Computed values

NdCsGeI6 (P312, No. 149) / r²SCAN+rVV10 / electron mass (in the ab plane): 1.8 m_e / electron mass (along c): 6.5 m_e
NpTlK2F8 (I-4m2, No. 119) / r2SCAN meta-GGA / electron mass (in the ab plane): 44 m_e / electron mass (along c): 10 m_e
NbCu3Te3S (R3m, No. 160) / r²SCAN+rVV10 / electron mass (in the ab plane): 0.99 m_e / electron mass (along c): 1.2 m_e
C12H8INO2 (Fdd2, No. 43) / r²SCAN+rVV10 / electron mass (along c): 2.2 m_e / electron mass (along b): 5.8 m_e / electron mass (along a): 20 m_e
Hg3S2 (Fdd2, No. 43) / r²SCAN+rVV10 / electron mass (along b): 0.37 m_e / electron mass (along c): 0.82 m_e / electron mass (along a): 1.7 m_e
C5H5CoN7O2 (P21/c) / r²SCAN+rVV10 / electron mass (along c): 3.2 m_e / electron mass (normal to the bc plane): 33 m_e / electron mass (along b): 43 m_e
C12H28N2O4Pd (P-1, No. 2) / r²SCAN+rVV10 / electron mass (at 2° from b): 8.1 m_e
Li3CmSe3 (R-3, No. 148) / r2SCAN meta-GGA / electron mass (in the ab plane): 15 m_e
Pb2PdNiSc2Li2 (P-4m2, No. 115) / r2SCAN meta-GGA / electron mass (in the ab plane): 1.5 m_e / electron mass (along c): 0.69 m_e
InPbClF2 (P2_1/m, No. 11) / r²SCAN+rVV10 / electron mass (along b): 0.67 m_e / electron mass (at 5° from a): 1.1 m_e / electron mass (at 5° from the normal to the ab plane): 2.5 m_e
Ra2AlCmO5 (P2_1/m, No. 11) / r2SCAN meta-GGA / electron mass (at 5° from [101]): 0.29 m_e / electron mass (along b): 0.42 m_e / electron mass (at 4° from [10−1]): 0.48 m_e
TaTlBr6 (C2/c, No. 15) / r²SCAN+rVV10 / electron mass (at 13° from [101]): 0.93 m_e / electron mass (along b): 1.7 m_e / electron mass (at 17° from [10−1]): 3.2 m_e